Simulation summary

According to r²SCAN, triclinic YbSi$_{2}$O$_{2}$N$_{2}$ (#1) has a 5d orbital population per Yb atom (occupied states) of 0.8, an ytterbium 5d band centre (filled states only, valence band top at zero) of -7.15 eV, a 4f orbital population per Yb atom (occupied states) of 13.9, an ytterbium 4f band centre (filled states only, valence band top at zero) of -0.11 eV, a 3p orbital population per Si atom (occupied states) of 1.0 and a silicon 3p band centre (filled states only, valence band top at zero) of -8.80 eV.
At the r²SCAN level, orthorhombic ErIrSi (#62) (remark: metallic, and in good metals electrons carry most of the heat) shows a ratio of bulk modulus to shear modulus of 1.90, a compressional wave velocity of 4.73 km s⁻¹, a shear-wave speed c$_{s}$ of 2.64 km s⁻¹, a mean acoustic wave velocity of 2.93 km s⁻¹, a T$_{D}$ of 337 K and an amorphous limit of the lattice thermal conductivity of 0.83 W/m-K.
At the HSE level, trigonal AlSiSe$_{3}$ (#162) shows a calculated direct gap E$_{g}$^dir of 2.98 eV and a calculated band gap with SOC of 2.51 eV.
At the r²SCAN level, the (100) surface of Sr2Al (C2/m) (ending in Sr over Sr and Al) shows a vacuum work function of 2.72 eV.
According to r²SCAN, Zr3NiIr2InGa2 (Amm2) has a product of resistivity and electron mean free path along the least favourable axis of 70.8 ×10⁻¹⁶ Ω m².
At the r²SCAN and r²SCAN+rVV10 level, tetragonal HgCd$_{3}$Te$_{4}$ (#115) shows a static relative permittivity of 13.0.
According to GGA-PBEsol, tetragonal NbMn$_{2}$Fe (#123) (constrained to the NbRu$_{2}$Fe lattice) (remark: doubtful) has a MAE per atom (> 0 for easy axis) of -0.005 meV per atom.
At the HSE06+D3(BJ) level, orthorhombic AuF$_{2}$ (#64) (remark: without LO-TO splitting) shows a highest phonon wavenumber at q = 0 (without LO–TO splitting) of 512 1/cm.
At the r²SCAN level, trigonal In$_{5}$GaAs$_{4}$Sb$_{2}$ (#156) shows an atomic volume of 29.7 Å^3/atom.
At the r²SCAN level, a (110)-oriented cubic Laves phase UMn$_{2}$ surface (a half layer of Mn termination above UMn) shows an E$_{surf}$ of 1.75 J/m².
At the r²SCAN level, orthorhombic BaNiNpS$_{3}$ (#63) shows an average volume of barium atoms by Bader partitioning of 25.9 Å3, an average volume of nickel atoms by Bader partitioning of 13.3 Å3, an average volume of neptunium atoms by Bader partitioning of 19.1 Å3 and an average volume of sulfur atoms by Bader partitioning of 26.1 Å3.
According to r²SCAN+rVV10, orthorhombic CsFeS$_{2}$ (#71) has a √⟨u²⟩ per Cartesian component for Cs at 298 K of 0.166 Å, a √⟨u²⟩ per Cartesian component for Fe at 298 K of 0.133 Å and a √⟨u²⟩ per Cartesian component for S at 298 K of 0.158 Å.
According to r²SCAN+rVV10, rhombohedral Ag$_{3}$TaSe$_{3}$S (#160) has an E$_{hull}$ of 37 meV per atom, a cohesive energy E$_{c}$ of 4.08 eV atom⁻¹, a ρ$_{calc}$ of 5.63 g cm⁻³ and a formation enthalpy with spin-orbit coupling of -0.448 eV atom⁻¹.
According to r²SCAN, hexagonal Sc$_{4}$CuAuC$_{2}$ (#187) has a spontaneous magnetization of 0.082 T and a DOS spin polarization at E$_{F}$ of 21 %.
At the HSE level, orthorhombic La$_{5}$C$_{2}$Br$_{9}$ (#62) shows a calculated electronic band gap of 2.48 eV.
According to r²SCAN, orthorhombic TiVMn (#74) has a C$_{abs}$/V of a small sphere in water (400–700 nm) of 11 μm²/μm³ and a C$_{abs}$/V of a small sphere in water (700–1350 nm) of 3.3 μm²/μm³.